Simulation summary

[r2SCAN+U+rVV10] TiOCl in Pmmn: out-of-plane distance between a layer's outermost nuclei = 5.35 angstrom, bulk interlayer spacing = 7.97 angstrom, minimum interlayer atom–atom distance = 3.66 angstrom
[r2SCAN+U+rVV10] VF4 in P21/c: out-of-plane distance between a layer's outermost nuclei = 3.20 angstrom, bulk interlayer spacing = 4.59 angstrom, minimum interlayer atom–atom distance = 2.86 angstrom
[r2SCAN+rVV10] PtCrTe₄ in P2/m: out-of-plane distance between a layer's outermost nuclei = 3.21 angstrom, bulk interlayer spacing = 5.60 angstrom, minimum interlayer atom–atom distance = 3.57 angstrom
[r2SCAN+rVV10] ordered Hf₀.₅Ti₀.₅S₂ in C2/m: out-of-plane distance between a layer's outermost nuclei = 2.88 angstrom, single-layer strain on separation from the parent crystal = 0.0 %, bulk interlayer spacing = 5.81 angstrom, minimum interlayer atom–atom distance = 3.54 angstrom
[r2SCAN+rVV10] LaYC in C2/m: out-of-plane distance between a layer's outermost nuclei = 3.02 angstrom, bulk interlayer spacing = 6.38 angstrom, minimum interlayer atom–atom distance = 4.09 angstrom
[r2SCAN+rVV10] RaRe₂O₈ in P-3m1: out-of-plane distance between a layer's outermost nuclei = 7.21 angstrom, single-layer strain on separation from the parent crystal = 1.5 %, bulk interlayer spacing = 4.87 angstrom, minimum interlayer atom–atom distance = 3.05 angstrom